Simulation summary

With PBEsol against the same mixture relaxed again, we obtain for TiRu3Be8 (P3m1) (compare: mixture) an energy in PBEsol above the mixture of its competing phases of 30 meV per atom.